CoVSe4 (Pmn2_1, #31)
functional: r²SCAN+rVV10
first-neighbor distance r(V–Se): 2.32 Å
first-neighbor distance r(Co–Se): 2.35 Å

URh2Ge2 (P4/nmm, #129)
functional: PBEsol+SOC
remark: not the ground state; doubtful
DOS within ~0.2 eV of E_F: 1.520 states/eV per atom
largest single-site spin moment (m_max): 1.183 μB
largest magnitude of the atomic orbital moment μ_L: 1.944 μB

Nd2Fe15Al2 (R-3m, #166)
functional: r²SCAN
net magnetisation without the 4f contribution: 37.11 μB per formula unit
magnetization excluding 4f moments: 1.58 T
Fermi-level spin polarization in percent (4f moments excluded): -59

ZnCoF5 (P21/c)
functional: HSE
highest Co on-site moment magnitude within atom-centered spheres: 3.17 μB
highest F on-site moment magnitude within atom-centered spheres: 0.14 μB

monoclinic BiVO4(010)/ferroelectric orthorhombic HfO2(100) stack
functional: r²SCAN+rVV10
interface separation energy: 2.35 J m-2
shortest film–substrate distance: 2.23 Å
dipole potential step across the interface: -0.20 eV

KCe2S4 (Pnma, #62)
functional: r²SCAN+rVV10
formation energy from the elements: -2.1 eV per atom

GaAl4P5 (Imm2, #44), Mg substituting for Ga (Mg(Ga))
functional: DD-RSH-CAM
remark: further charges may be stable
acceptor level (0/-1) above E_v: 0.28 eV
acceptor level (0/-1) below E_c: 2.17 eV

I-42d ZnSiAs2(110) on F-43m ZnSe(110)
functional: r²SCAN+rVV10
remark: not checked against measurements
VBO (ZnSiAs2 relative to ZnSe): 0.77 eV
CBO (ZnSiAs2 relative to ZnSe): 0.32 eV

Ga4Al2P3As3 (P-4m2, #115), +1.5% uniaxial strain along [100]
functional: HSE
calculated direct band gap: 2.008 eV

LiCa7Mg16F48(011) surface (P1, #1)
functional: r²SCAN
remark: perhaps lowered by a distortion
surface energy: 0.8 J m-2

Ag3AuSeS (I2_13, #199), Co substituting for Ag (Co(Ag)), site 12b at 0.37 0 0.25
functional: r²SCAN with HSE06 band edges
remark: further charges may be stable
number of unpaired spins in charge state +1: 3

Eu2SeAt2 (R-3m)
functional: r²SCAN+rVV10
conduction-band density-of-states effective mass: 1.3 m_0
conduction-band effective DOS at room temperature: 3.6e+19 cm^-3
ΔE to next CB (same spin): 1.82 eV
energy distance to the bottom of the conduction band of opposite spin: 0.54 eV
m_h: 5.2 m_0
m_h* (DOS): 4.6 m_0

zincblende SiGe (F-43m, #216), Ge-site vacancy (V(Ge)), an ordered alloy
functional: r²SCAN
remark: v_Ge(-1) can rearrange into a lower defect; v_Ge(-2) can rearrange into a lower defect
double acceptor level (-1/-2) above E_v: 0.61 eV

tetragonal CuInSe2(103) covered by tetragonal AgGaSe2(103), lattice match 2
functional: r²SCAN+rVV10 with dielectric-dependent hybrid r²SCAN band edges
remark: not checked against measurements
VBO (AgGaSe2 relative to CuInSe2): -0.46 eV
CBO (AgGaSe2 relative to CuInSe2): 0.37 eV

BaReN3 (Cmcm, #63)
functional: r²SCAN
mass density: 7.464 g/cc
average nearest-neighbor distance ⟨d_NN⟩: 1.830 Å
unit-cell parameter a: 4.232 Å
lattice constant b: 13.28 Å
unit cell dimension c: 5.787 Å
average distance from the Re site to its 4 nearest neighbors: 1.896 Å

tetragonal ThOS(001) covered by cubic InAs(100)
functional: r²SCAN+rVV10 with HSE06 band edges
VBO (InAs relative to ThOS): 1.75 eV
CBO (InAs relative to ThOS): 0.20 eV